First-principles data

Formula; Space group; Theory; Result; measured
YbCd2; P63/mmc; r2SCAN meta-GGA; "modulus of elasticity in shear 29.6 GPa; elastic modulus 74.6 GPa; lateral contraction ratio ν 0.26; mass per unit volume 9.12 g/cm3; K 52.1 GPa; A^U 0.06"; -
orthorhombic ScAg5Zn6; #71; r2SCAN meta-GGA; "modulus of elasticity in shear 24.8 GPa; elastic modulus 68.5 GPa; lateral contraction ratio ν 0.38; mass per unit volume 8.44 g/cm3; K 97.0 GPa; A^U 3.1"; -
tetragonal copper magnesium tin sulfide (Cu2MgSnS4); #121; r2SCAN+rVV10; "modulus of elasticity in shear 26 GPa; elastic modulus 69 GPa"; -
tetragonal chromium antimonate (CrSbO4); #109; r2SCAN+U; "modulus of elasticity in shear 115 GPa; elastic modulus 294 GPa"; -
trigonal In2VTe4; #164; r2SCAN+rVV10; "modulus of elasticity in shear 15.4 GPa; elastic modulus 39.3 GPa; lateral contraction ratio ν 0.28; mass per unit volume 5.69 g/cm3; K 28.4 GPa; A^U 0.69"; -
tetragonal SrCaPd5Ge2; #123; r2SCAN meta-GGA; "modulus of elasticity in shear 27.2 GPa; elastic modulus 74.3 GPa; lateral contraction ratio ν 0.36; mass per unit volume 7.92 g/cm3; K 91.2 GPa; A^U 0.63"; -
GaSbSe; Pnma; r2SCAN+rVV10; "modulus of elasticity in shear 24 GPa; elastic modulus 58 GPa"; -
tetragonal Hf2Fe2Ir2GaAl; #115; r2SCAN meta-GGA; "modulus of elasticity in shear 121 GPa; elastic modulus 305 GPa; lateral contraction ratio ν 0.26; mass per unit volume 13.6 g/cm3; K 216 GPa; A^U 0.03"; -
GeO2; C2/c; r2SCAN meta-GGA; "modulus of elasticity in shear 13.3 GPa; elastic modulus 33.8 GPa; lateral contraction ratio ν 0.27; mass per unit volume 3.03 g/cm3; K 16.1 GPa; A^U 19"; "GeO2 (amorphous): Young's modulus = 43 GPa, Poisson's ratio = 0.21; GeO2 (rutile type, P42/mnm): bulk modulus = 250 GPa; GeO2 (rutile, P42/mnm): density = 6.28 g/cm³ (298 K); GeO2 (tetragonal, P42/mnm): shear modulus = 150 GPa (isotropic average)"
Zr4V5Mo3; P-6m2; r2SCAN meta-GGA; "modulus of elasticity in shear 28 GPa; elastic modulus 79 GPa"; -
tetragonal ScAg4; #87; r2SCAN meta-GGA; "modulus of elasticity in shear 39.5 GPa; elastic modulus 105 GPa; lateral contraction ratio ν 0.33; mass per unit volume 8.92 g/cm3; K 103 GPa; A^U 1.5"; -
cubic MgHfRhGa; #216; r2SCAN meta-GGA; "modulus of elasticity in shear 41.2 GPa; elastic modulus 112 GPa; lateral contraction ratio ν 0.36; mass per unit volume 9.33 g/cm3; K 130 GPa; A^U 2.0"; -
orthorhombic La2CuAlS5; #36; r2SCAN meta-GGA; "modulus of elasticity in shear 37.5 GPa; elastic modulus 96.0 GPa; lateral contraction ratio ν 0.28; mass per unit volume 4.60 g/cm3; K 69.6 GPa; A^U 0.45"; -
cubic Sc2NiPt; #225; r2SCAN meta-GGA; "modulus of elasticity in shear 45.9 GPa; elastic modulus 124 GPa; lateral contraction ratio ν 0.35; mass per unit volume 8.53 g/cm3; K 135 GPa; A^U 0.17"; -
CsNaLiBi; P-3m1; r2SCAN+rVV10; "modulus of elasticity in shear 10 GPa; elastic modulus 24 GPa"; -
YFe3Co2; P6/mmm; r2SCAN meta-GGA; "modulus of elasticity in shear 64.3 GPa; elastic modulus 167 GPa; lateral contraction ratio ν 0.30; mass per unit volume 7.14 g/cm3; K 136 GPa; A^U 0.20"; -
hexagonal Ti6NiGa2; #189; r2SCAN meta-GGA; "modulus of elasticity in shear 73.1 GPa; elastic modulus 184 GPa; lateral contraction ratio ν 0.26; mass per unit volume 5.60 g/cm3; K 128 GPa; A^U 0.04"; -
orthorhombic Ti2CuSi4; #63; r2SCAN meta-GGA; "modulus of elasticity in shear 109 GPa; elastic modulus 260 GPa; lateral contraction ratio ν 0.19; mass per unit volume 4.65 g/cm3; K 137 GPa; A^U 0.28"; -
rhombohedral cesium hexafluorobromate(V) (CsBrF6); #148; r2SCAN meta-GGA; "modulus of elasticity in shear 6.1 GPa; elastic modulus 16.0 GPa; lateral contraction ratio ν 0.31; mass per unit volume 3.78 g/cm3; K 13.9 GPa; A^U 3.5"; -
tetragonal NiIrGa2; #123; r2SCAN meta-GGA; "modulus of elasticity in shear 61.4 GPa; elastic modulus 167 GPa; lateral contraction ratio ν 0.36; mass per unit volume 12.5 g/cm3; K 204 GPa; A^U 2.0"; -
triclinic C11H10F2O2; #2; r2SCAN+rVV10; "modulus of elasticity in shear 4.5 GPa; elastic modulus 11.9 GPa; lateral contraction ratio ν 0.34; mass per unit volume 1.52 g/cm3; K 10.6 GPa; A^U 3.1"; -
triclinic C20H28S4; #2; r2SCAN+rVV10; "modulus of elasticity in shear 5.7 GPa; elastic modulus 14.5 GPa; lateral contraction ratio ν 0.28; mass per unit volume 1.38 g/cm3; K 10.6 GPa; A^U 1.5"; -
rhombohedral YIrF6; #148; r2SCAN meta-GGA; "modulus of elasticity in shear 15.6 GPa; elastic modulus 35.4 GPa; lateral contraction ratio ν 0.13; mass per unit volume 5.50 g/cm3; K 12.1 GPa; A^U 6.0"; -
monoclinic aluminum orthoniobate (AlNbO4); #13; r2SCAN meta-GGA; "modulus of elasticity in shear 94.6 GPa; elastic modulus 248 GPa; lateral contraction ratio ν 0.31; mass per unit volume 5.07 g/cm3; K 211 GPa; A^U 0.58"; -
hexagonal Y3Ag2In3; #189; r2SCAN meta-GGA; "modulus of elasticity in shear 31.7 GPa; elastic modulus 82.5 GPa; lateral contraction ratio ν 0.30; mass per unit volume 6.98 g/cm3; K 67.9 GPa; A^U 1.2"; -
rhombohedral Ta2Mo2O11; #166; r2SCAN+rVV10; "modulus of elasticity in shear 29 GPa; elastic modulus 73 GPa"; -
rhombohedral Co2Pd3; #166; r2SCAN meta-GGA; "modulus of elasticity in shear 69 GPa; elastic modulus 182 GPa"; -
orthorhombic ScTi2N3; #71; r2SCAN meta-GGA; "modulus of elasticity in shear 190 GPa; elastic modulus 461 GPa; lateral contraction ratio ν 0.21; mass per unit volume 5.05 g/cm3; K 266 GPa; A^U 0.02"; -
Ca6Sn2ON; Fm-3m; r2SCAN meta-GGA; "modulus of elasticity in shear 38.5 GPa; elastic modulus 94.9 GPa; lateral contraction ratio ν 0.23; mass per unit volume 3.70 g/cm3; K 59.3 GPa; A^U 0.73"; -
orthorhombic La5RhIn2; #55; r2SCAN+rVV10; "modulus of elasticity in shear 16 GPa; elastic modulus 43 GPa"; -
PtGeTe; P213; r2SCAN meta-GGA; "modulus of elasticity in shear 74 GPa; elastic modulus 185 GPa"; -
tetragonal ordered LaMg0.8Zn0.2; #123; r2SCAN meta-GGA; "modulus of elasticity in shear 21.3 GPa; elastic modulus 53.4 GPa; lateral contraction ratio ν 0.25; mass per unit volume 4.67 g/cm3; K 36.1 GPa; A^U 2.3"; -